First-principles data

Pd$_{2}$Co$_{3}$Pt$_{2}$Ni [I$\bar{4}$m2, no. 119] by DFT (r2SCAN) -> average volume per atom 13.2 Å^3/atom
ZnSnTeO$_{6}$ [P321, no. 150] by DFT (r2SCAN) -> ω$_{LO}$,max 778 1/cm
Sr$_{2}$In$_{7}$ [P$\bar{3}$m1, no. 164] by DFT (r2SCAN) -> unscreened plasma frequency 4.73 eV, √⟨v_F²⟩ 7.72 ×10⁵ m/s, interconnect figure of merit ρλ 18.1 ×10⁻¹⁶ Ω m², minimum plasma energy ħω_p 3.42 eV, maximum plasma energy ħω_p 5.27 eV, ρλ along the most favorable axis 15.0 ×10⁻¹⁶ Ω m²
Ta2AlC MAX phase [P63/mmc] by DFT (r2SCAN) -> average volume per atom 14.3 Å^3/atom
InGa$_{4}$Al$_{2}$Sb$_{7}$ [R3m, no. 160], (0001)-plane biaxial strain: -4.5% by DFT (r2SCAN) -> lattice strain perpendicular to the (0001) planes 2.363 %
CuSeO$_{4}$·5H$_{2}$O [P$\bar{1}$, no. 2], (0 0 1) surface, a half layer of Cu termination above O by r2SCAN+rVV10 -> surface energy γ 0.43 J m⁻²
La$_{2}$Mn$_{2}$Ni$_{15}$ [R$\bar{3}$m, no. 166], (10$\bar{1}$1) surface by DFT (r2SCAN) -> surface energy γ 1.74 J m⁻²
Ag$_{2}$MnSnSe$_{4}$ [I$\bar{4}$2m, no. 121] by SevenNet-l3i5 (machine-learned potential) -> bulk elastic modulus 44 GPa
Pt$_{4}$Cu$_{2}$InGa [I4/mmm, no. 139] by DFT (PBEsol) -> average DOS within approximately ±0.2 eV of the Fermi level 0.227 states/eV per atom
SrSCl [Immm, no. 71], wavelength: 355, thickness: 2000, diameter: 50, bias: 3, gap: HSE06, bands: semilocal, electron mobility: 2.5, hole mobility: 2.5, permittivity: 9 by HSE06, with r2SCAN's spin-orbit correction (remark: with an input set by hand) -> theoretical photodiode band gap 3.11 eV
HgZn$_{3}$SSe$_{3}$ [P3m1, no. 156] by Stillinger-Weber (force field) -> lowest optical phonon frequency at Γ (imaginary shown as negative) 42.78 1/cm
HfSn2GeO8 [Cmmm] by HISS -> theoretical largest eigenvalue gap in the neighborhood of the Fermi level 4.759 eV, theoretical energy of the lowest unoccupied state relative to the highest occupied state 4.759 eV
Fr$_{2}$RbInI$_{6}$ [Fm$\bar{3}$m, no. 225] by r2SCAN+rVV10 -> enthalpy of formation -1.26 eV per atom
Sr$_{2}$TaN$_{3}$ [C2/c, no. 15], holes by r2SCAN + SOC -> S (300 K, doping 1e+18 cm⁻³) 676 uV/K, S (300 K, doping 1e+19 cm⁻³) 478 uV/K, S (300 K, doping 1e+20 cm⁻³) 284 uV/K, S (300 K, doping 1e+21 cm⁻³) 106 uV/K
ScZn$_{2}$Ga [P4/mmm, no. 123] by DFT (r2SCAN) -> average volume per atom 16.4 Å^3/atom
Nb$_{2}$Ni [I4/mcm, no. 140] by DFT (PBEsol) (remark: without LO-TO splitting) -> highest phonon wavenumber at q = 0 (without LO–TO splitting) 318 1/cm
BaMgS$_{2}$ [Pnma, no. 62] by r2SCAN+rVV10 shifted to the HSE06 gap -> RI (long-wavelength limit) 2.10, ε$_{inf}$ 4.41, refractive index n (λ = 589 nm) 2.17, double refraction at long wavelengths 0.026, birefringence Δn at 589 nm 0.027, ν$_{d}$ 21
Mg$_{3}$CdTe$_{4}$ [P$\bar{4}$m2, no. 115] by DFT (r2SCAN) -> Frohlich parameter (hole) 1.1, Frohlich parameter (electron) 0.53
AuAsTe$_{2}$ [P2, no. 3] by r2SCAN+rVV10 -> in-plane electron mass 0.31 m_e, n-type DOS effective mass 0.94 m_e, conduction band effective density of states N$_{c}$ at 300 K 2.3e+19 per cm³, energy separation to the next conduction band 0.14 eV, effective hole mass 0.19 m_e, in-plane hole effective mass m*$_{h}$,∥ 0.13 m_e
ScMg$_{2}$Rh [P4mm, no. 99] by DFT (r2SCAN) -> reflectivity at 450 nm 49 %, reflectivity at 550 nm 49 %, reflectivity at 633 nm 54 %, reflectivity at 650 nm 55 %
BiSb$_{3}$S$_{2}$Te$_{4}$ [R3m, no. 160] by rVV10 -> lowest optical phonon frequency at Γ (imaginary shown as negative) 14.75 1/cm
VRuAs [P$\bar{6}$2m, no. 189] by DFT (r2SCAN) -> net magnetic moment μ 0.00 μB/atom
LiO$_{2}$Br [P4$_{2}$/ncm, no. 138] by HSE06+D3 -> theoretical bandgap 3.17 eV
double perovskite Ba$_{2}$ScTaO$_{6}$, Zr$_{Sc}$ by r2SCAN with HSE06 band edges (remark: further charges may be stable) -> E(+1/0) - E$_{VBM}$ 4.65 eV, E$_{CBM}$ - E(+1/0) 0.01 eV
NiRuS$_{4}$ [P2$_{1}$/c, no. 14] by DFT (r2SCAN) -> largest magnetic moment from the spin density integrated over an atomic sphere 1.24 μ_B, energy of the most stable non-altermagnetic spin configuration with respect to the most stable altermagnetic one -3.3 meV per magnetic atom
La4Ge3 [I-43d], neutral Ge vacancy, 28-atom cell by M11-L (remark: doubtful) -> average DOS within approximately ±0.4 eV of the Fermi level 0.772 states/eV per atom
FeNi$_{3}$ (110) contact to MgO (100) by r2SCAN+rVV10 with HSE06 band edges (remark: this method failed a lab check: a barrier's change between two metals on one substrate) -> Φ$_{Bn}$ 3.28 eV, Φ$_{Bp}$ 3.41 eV
BaIr$_{2}$As$_{2}$ [C2/c, no. 15] by DFT (r2SCAN) -> unscreened Drude plasma energy 2.22 eV, lowest principal unscreened plasma frequency 1.86 eV, energy of the lowest-lying plasmon 12.67 eV, solar-weighted absorptance of an optically thick sample 53 %, T$_{lum}$ (film thickness 10 nm) 35 %, spectral extent of optical hyperbolicity 0.00 eV
Zr$_{6}$N [P$\bar{3}$1m, no. 162] by DFT (r2SCAN) -> superconducting gap Δ 0.42 meV, relative spread of the superconducting gap 77 %, London length λ$_{L}$ 100 nm, coherence length 75 nm, γ (with electron-phonon mass enhancement) 23 mJ/(K² mol of formula units), spin-summed density of states at the Fermi energy 0.87 per eV per atom
ZnAlPSe [R3m, no. 160] by DFT (r2SCAN) -> largest eigenvalue of κ$_{lat}$ (r2SCAN, phonon BTE, T = 300 K) 26.86 W/mK, r2SCAN gain in phonon thermal conductivity at 300 K with all elements monoisotopic 5.55 %
Rb$_{2}$TeBr$_{3}$ClI$_{2}$ [Cm, no. 8] by DFT (r2SCAN) -> speed of sound (shear waves, polycrystal) 1.094 km s⁻¹, Debye temperature (elastic) 107.9 K
L12 LiAl$_{3}$ by r2SCAN, from the optical spectrum -> ħω_p (Drude) 8.83 eV